Ag3Sn with 4/18 substitution of Ag atoms by Co
functional: r2SCAN meta-GGA
remark: it fails the test of stability
volume change on forming from the elements: -5.19 %
heat of formation: 0.119 eV/atom
energy above competing phases: 0.13 eV/atom